Computed values

PdLiP (F$\bar{4}$3m); HSE12s; wavenumber of the lowest-lying optical phonon at the Brillouin zone centre (negative if imaginary): 214.6 1/cm
iridarsenite (IrAs$_2$), conduction-band electrons; HSE06 + spin-orbit coupling; Seebeck coefficient S at T = 300 K and doping concentration 1e+18 cm⁻³: -560 uV/K; Seebeck coefficient S at T = 300 K and doping concentration 1e+19 cm⁻³: -363 uV/K; Seebeck coefficient S at T = 300 K and doping concentration 1e+20 cm⁻³: -182 uV/K; Seebeck coefficient S at T = 300 K and doping concentration 1e+21 cm⁻³: -87 uV/K
low quartz (SiO$_2$), complex formed by Hf substituting for Si and a Li interstitial; r2SCAN (remark: the host may rearrange around Hf_Si–Li_i(-1); the host may rearrange around Li_i(-1)); binding energy (($\mathrm{Hf_{Si}}$–$\mathrm{Li_{i}}$)′ from $\mathrm{Hf_{Si}}^{×}$ + $\mathrm{Li_{i}}$′, positive if bound): 1.18 eV
CrBa$_2$H$_6$ (Fm$\bar{3}$m); r2SCAN; absorptive part of the interband relative permittivity at 3 eV: 0.81; absorptive part of the interband relative permittivity at 5 eV: 5.5
tetragonal SnO$_2$(110)/orthorhombic GeS(100); r2SCAN+rVV10 with HSE06 band edges; ΔE$_v$ (SnO$_2$ relative to GeS): -2.95 eV; ΔE$_c$ (SnO$_2$ relative to GeS): -1.78 eV
Sn$_2$Mg$_4$Ba (P4$_2$/mnm); r2SCAN; volume per atom: 28 Å³ per atom
BaNiIn2 (Cmcm); r2SCAN; absolute value of eQV_zz/h at the nickel nucleus: 7.40 MHz; highest nuclear quadrupole resonance frequency of nickel: 4.08 MHz; V$_{zz}$(In): 9.19 ×10²¹ V/m²; (V$_{xx}$ − V$_{yy}$)/V$_{zz}$ at the In site: 0.14; absolute value of eQV_zz/h at the indium nucleus: 172 MHz; highest nuclear quadrupole resonance frequency of indium: 28.5 MHz
C$_{12}$H$_8$MnN$_2$O$_4$ (C2/c); r2SCAN+rVV10; minimum H–C interatomic distance: 1.08 Å; minimum C–O interatomic distance: 1.25 Å; minimum N–C interatomic distance: 1.34 Å; smallest carbon–carbon separation d$_{min}$: 1.39 Å; minimum Mn–O interatomic distance: 2.11 Å